We ran r2SCAN+U on RbMn(CO3)2 in P-1 and found that its electron density of states mass is 14 m_e, its effective density of conduction states at 300 K is 1.3e+21 per cm³, its distance to the next conduction band of its spin is 2.12 eV, its hole mass is 13 m_e, its hole density of states mass is 13 m_e and its effective density of valence states at 300 K is 1.1e+21 per cm³.

We ran r2SCAN+rVV10 on ruthenium aluminide (110) bonded to titanium disilicide (010) (C54 type) and found that its spacing is 2.05 Å.

When Hf$_{0.67}$Si$_{0.26}$Zr$_{0.07}$O$_2$ glass is calculated with r2SCAN+rVV10 (remark: a learned potential made the glass), the mean Born charge (Hf) is 4.82 e, the mean Born charge (O) is -2.24 e, the mean Born charge (Si) is 3.51 e and the mean Born charge (Zr) is 4.87 e.

We ran r2SCAN on orthorhombic MnRe in Pmc2$_1$ and found that its energy of formation is 0.0 eV per atom.